Simulation summary

According to r²SCAN, BeCoRhO4 in No. 91 has a total spin moment of 0.00 μB/formula unit.

At the SCAN level, MnPtSb in No. 215 (remark: another spin order may be lower) shows a total spin moment of 4.31 μB/formula unit.

At the r²SCAN level, Sc4Hf3ZrFe16 in R3m shows a total spin moment of 28.06 μB/formula unit.

At the HSE level, ZnAu2SiTe4 in No. 82 shows a total spin moment of 0.00 μB/formula unit.

At the r²SCAN level, Ti5VC5 in No. 12 shows a total spin moment of 0.00 μB/formula unit.

At the r²SCAN level, LiCdIn2P3 in I-4m2 shows a total spin moment of 0.00 μB/formula unit.

At the r²SCAN level, RbBr2Cl in No. 123 shows a total spin moment of 0.00 μB/formula unit.

According to PBE+U, YFeVO4 in P21/m has a total spin moment of 0.00 μB/formula unit.

According to GGA-PBE, KAuSn3 in No. 107 has a total spin moment of 0.00 μB/formula unit.

At the r²SCAN level, SrSi2 in No. 59 shows a total spin moment of 0.00 μB/formula unit.

At the r²SCAN level, Cs2MnTe3O12 in No. 166 shows a total spin moment of 0.00 μB/formula unit.

According to LDA, Ba2CuF6 in No. 139 has a total spin moment of 0.00 μB/formula unit.

According to r²SCAN, Sc2HfSi in No. 12 (remark: the magnetic order is undecided) has a total spin moment of 0.00 μB/formula unit.

At the r2SCAN+rVV10 level, Na4PbO4 in P-1 shows a total spin moment of 0.00 μB/formula unit.

According to LAK, Pb2SbVO6 in No. 25 (remark: another spin order may be lower) has a total spin moment of 1.04 μB/formula unit.

At the GGA-PBEsol level, CrWPt2 in No. 12 (remark: another spin order may be lower) shows a total spin moment of 1.53 μB/formula unit.